Crystal, Space group, Case, Functional, Result
NiPd6Au2, C2/m, -, r²SCAN + SOC, magnetic polarization J (spin only) 0.22 T
AuHf6Sb2, "P-62m, No. 189", -, DFT-r2SCAN, electric field gradient Vzz at Sb 1.69 ×10²¹ V/m²; electric field gradient asymmetry η at the antimony nucleus 0.00; absolute value of eQV_zz/h at the antimony nucleus 22.2 MHz; highest-frequency Sb NQR line 6.65 MHz
La2Be2GeO7, P-421m, at 600 K, DFT-r2SCAN, third-order force as a percentage of the second-order force for classical thermal displacements 22; percentage contribution of four-phonon processes to the scattering of heat-carrying phonons 8; coherences' conductivity κC as a percentage of total lattice thermal conductivity 18
Fe8Ni3Pt2Rh3, "Amm2, No. 38", -, DFT-PBEsol, "ρ 11.26 g/cc; mean distance to the closest neighbouring atom 2.533 Å; a 2.614 Å; unit cell dimension b 5.204 Å; unit cell dimension c 28.66 Å; ⟨dNN⟩ (Rh site, 12-fold coordination) 2.591 Å"